Computed values

Formula, Symmetry, Functional, Remark, Result
Al₈Pt₃Ru₅, Pm-3m, DFT-r2SCAN, doubtful, density of states within about 0.4 eV of the Fermi energy 0.221 states/eV per atom
La2O2(O2), C2/m, DFT-r2SCAN, -, main Raman peak position 870 cm⁻¹; integrated intensity of the strongest Raman line as a percentage of the total 33; scattering efficiency of the strongest Raman-active phonon 300 ×10⁻⁹ per cm per sr; total Raman scattering efficiency 890 ×10⁻⁹ per cm per sr; average high-frequency dielectric constant ε_∞ 4.09